| crystal | symmetry | case | functional | remark | cleavage energy [meV Å⁻²] | tensile surface stress τ averaged over in-plane directions [N/m] |
|---|---|---|---|---|---|---|
| C8H8DyNO9 | P-1 | (100) surface, ending in H (out of HO) over H, H, O (out of HO) and CH | r2SCAN+rVV10 | 4f levels left out | 25.6 | 0.2 |